DFT results

Electrons in BaGaNbO5 (space group C2/c) was studied in r2SCAN+SOC, where its highest power factor normalised by the relaxation time at 300 K equals 13 ×10¹⁰ W/(m K² s), its highest power factor normalised by the relaxation time at 600 K equals 30 ×10¹⁰ W/(m K² s) and its highest power factor normalised by the relaxation time at 900 K equals 46 ×10¹⁰ W/(m K² s).
A Sr self-interstitial (Sr_{i}) in Ba5SrO6 (space group C2/m) (in the growth that favours it most) was studied in r2SCAN with HSE06 band edges (remark: further charges may be stable), where its formation energy in the 0 charge state with the Fermi level at the valence band maximum equals 4.88 eV.
the (111) IrSn2 surface (space group Fm-3m) (outermost layer Sn, subsurface Ir) was studied in r2SCAN meta-GGA, where its Sn surface-atom displacement along the outward normal, referenced to the slab center equals -0.06 Å.
Within r2SCAN meta-GGA, Sc2RhGa2 (space group C2/m) is found to have a ΔE_f of -0.8 eV atom⁻¹.
Na2YAcF8 (space group I-4m2) was studied in r2SCAN meta-GGA, where its energy offset between the first and second valence bands equals 0.02 eV.
Within DFT-LDA, CaMg2Al2 (space group I4/mmm) is found to have a volume per atom of 23 A^3/atom.
LaNiNpO6 (space group P-31c) was studied in r2SCAN+U, where its E above hull equals 59 meV atom⁻¹ and its calculated density equals 6.84 g/cm3.
La substituting for Ti at the C54-TiSi2(111)/Si(001) interface (1.12×10¹⁴ per cm²) was studied in r2SCAN meta-GGA (remark: a lone dopant may differ; an idealized interface; this method failed its lab check), where its electron barrier height equals 0.26 eV and its SBH for holes equals 0.52 eV.